First-principles data

Task: estimate the DFT (r2SCAN) result for neutral interstitial B in Ga₃BP₄ (Amm2) (calculated in a cell of 32 atoms).
Answer: maximum atomic displacement in the host lattice 0.782 angstrom